Computed values

[r2SCAN] Cu2GeTeS2 in Cc: magnetization M = 0.00 μ_B/atom
[HSE06] KLiSnSe2 in C2/m: calculated VBM–CBM gap = 1.62 eV
[r2SCAN + spin-orbit coupling] Cs2(N3)Br in P4/mbm, hole carriers: thermopower S with 1e+18 carriers/cm³ at 900 K = 773 μV K⁻¹, thermopower S with 1e+19 carriers/cm³ at 900 K = 574 μV K⁻¹, thermopower S with 1e+20 carriers/cm³ at 900 K = 376 μV K⁻¹, thermopower S with 1e+21 carriers/cm³ at 900 K = 181 μV K⁻¹
[GW (G₀W₀@PBEsol)] Sn2O3 in C2/m, (001) plane strained biaxially by +2%: calculated min. direct gap = 3.041 eV
[r2SCAN] Pt2CuSn in P4/mmm: density of electronic states at ε_F = 0.29 per eV per atom
[r2SCAN] Ba2Pd5B4 in C2/m: barium 5p occupation number per atom = 6.0, occupied Ba 5p band centre relative to E_F = -13.53 eV, palladium 4d occupation number per atom = 9.3, occupied Pd 4d band centre relative to E_F = -3.17 eV, boron 2p occupation number per atom = 2.7, occupied B 2p band centre relative to E_F = -4.00 eV
[HSE06 + spin-orbit coupling] Tl2ZrS3 in P2_1/m, CB electrons: peak τ-scaled power factor σS²/τ at room temperature = 15 ×10¹⁰ W/(m K² s), peak τ-scaled power factor σS²/τ at 600 K = 36 ×10¹⁰ W/(m K² s), peak τ-scaled power factor σS²/τ at 900 K = 53 ×10¹⁰ W/(m K² s)
[r2SCAN+U] RbBe2MoF8 in R-3: site-projected magnetic moment of Mo = 1.78 Bohr magnetons
[r2SCAN+U] Rb3WI2F6 in C2/m: magnetization M = 0.08 μ_B/atom
[r2SCAN+rVV10] CsAuAsS3 in C2/m: energy above the convex hull = 13 meV per atom, crystal binding energy relative to isolated atoms = 3.39 eV/atom, theoretical density = 4.92 g/cm^3, E_form (SOC) = -0.565 eV/atom
[r2SCAN+rVV10 with HSE06 band edges] ZnGa2O4 (100) on a GaAs (100) substrate, coincidence cell 2: valence band lineup (film measured from the substrate) = -3.19 eV, conduction band lineup (film measured from the substrate) = -0.0811 eV
[r2SCAN] Ba3Pd2Ag3 in Cmcm: density of electronic states at ε_F = 0.35 per eV per atom
[r2SCAN] Ca7Mg2N6 in C2/m: maximum phonon wavenumber = 569 1/cm, highest long-wavelength LO phonon frequency ω_LO = 569 1/cm, average phonon frequency ⟨ω⟩ = 292 1/cm, Debye temperature Θ_D based on the mean phonon frequency ⟨ω⟩ = 560 K, width of the widest forbidden frequency range between phonon bands = 0 1/cm, zero-point energy = 54.3 meV per atom
[r2SCAN with HSE06 band edges] BeCN2 in I-42d, vacancy on the beryllium sublattice, reservoirs: phases into which the host would decompose: E_form (E_F at midgap) = 2.31 eV
[r2SCAN] V3Sb2 in C2/m: plasma frequency = 2.33 eV, v_F,rms = 2.83 ×10⁵ m/s, ρ_0 × λ = 27.5 ×10⁻¹⁶ Ω m², ħω_p,min = 1.91 eV, largest principal plasma frequency = 2.55 eV, ρλ product along the best axis = 22.9 ×10⁻¹⁶ Ω m²
[r2SCAN+rVV10] KAgPaTe3 in Cmcm: principal EFG component V_zz at the K site = 0.139 ×10²¹ V/m², K quadrupolar asymmetry parameter η_Q = 0.95, absolute value of the nuclear quadrupole coupling constant of potassium = 0.202 MHz, maximum potassium nuclear quadrupole resonance (NQR) frequency = 0.115 MHz, principal EFG component V_zz at the Ag site = -1.60 ×10²¹ V/m², Ag quadrupolar asymmetry parameter η_Q = 0.06
[r2SCAN] La2FeGa2Ge4 in I4/mmm: formation energy per atom = -0.47 eV/atom
[r2SCAN] Mg3TiO2(BO3)2 in Pmc2_1: rigidity modulus = 73 GPa, E = 187 GPa
[LDA (VWN)] TiSnS3Se in Pm, at 8 GPa: electronic DOS in a window of about ±0.2 eV centered on the Fermi energy = 0.259 states/eV per atom
[HSE12s] ScCu4ZnAl2 in P4/mmm, neutral copper on the scandium site, periodic cell with 32 atoms: electronic DOS in a window of about ±0.4 eV centered on the Fermi energy = 0.266 states/eV per atom
[r2SCAN] KHoW2O8 in C2/c, at 600 K: lattice thermal conductivity along the a axis within a single 100 nm grain = 1.4 W/(m·K), grain-interior phonon thermal conductivity parallel to b at 100 nm grain size = 1.1 W/(m·K), κ_L along c in a single 100 nm grain = 1.9 W/(m·K)
[r2SCAN] HfNb5Mo6 in Immm: hafnium 5d occupation number per atom = 3.0, occupied Hf 5d band centre relative to E_F = -1.82 eV, niobium 4d occupation number per atom = 4.2, occupied Nb 4d band centre relative to E_F = -2.03 eV, molybdenum 4d occupation number per atom = 5.3, occupied Mo 4d band centre relative to E_F = -1.88 eV
[r2SCAN+rVV10] YAuTe2 in Cm: formation energy per atom = -1.03 eV/atom
[a dielectric-dependent hybrid + spin-orbit coupling] SrSnO3/KNbO3 heterojunction, strained to SrSnO3 (001): valence band lineup (first layer measured from the second layer) = -0.734 eV, calculated energy gap of the first layer = 4.281 eV, calculated energy gap of the second layer = 2.796 eV
[HSE06] Y4FeRuNi2 in I4/mmm, (110) plane strained biaxially by -2.25%: lowest zone-centre optic mode frequency (negative when imaginary) = 89.19 1/cm
[r2SCAN+rVV10 with HSE06 band edges] Cd4Te3Se in P-43m, selenium self-interstitial, at the allowed chemical potentials that minimize its formation energy: ΔE_f(q = +2) with the Fermi energy at the VBM = 1.39 eV, ΔE_f(q = +1) with the Fermi energy at the VBM = 1.47 eV, ΔE_f(q = 0) with the Fermi energy at the VBM = 1.56 eV, ΔE_f(q = -1) with the Fermi energy at the VBM = 3.86 eV, ΔE_f(q = -2) with the Fermi energy at the VBM = 5.30 eV
[r2SCAN+rVV10] CoTa2Se6 in P-1: μ_0M = 0.048 T, electron spin polarisation at ε_F = -50 %
[r2SCAN with HSE06 band edges] Li4CaB10O16(OH)4 in Pnc2, vacancy on the oxygen sublattice, Wyck. 4c, x/a = 0.39, y/b = 0.09, z/c = 0.06 (remark: further charges may be stable): zero-phonon line energy E_ZPL for capture of an electron by the defect with charge +2 = 3.57 eV, classical activation energy for non-radiative electron capture by a centre of charge +2 = 0.03 eV
[r2SCAN] Mn3Fe13 in Amm2: avg. Bader charge (Mn) = 0.24 e, avg. Bader charge (Fe) = -0.06 e
[HSE06] Mn5(AsO4)3Cl in P6_3/m: calculated VBM–CBM gap = 3.49 eV
[r2SCAN] Cu15Ga in P4/mmm: density of electronic states at ε_F = 0.31 per eV per atom
[r2SCAN] ZnCN2 in I-42d: bulk modulus B_0 = 79 GPa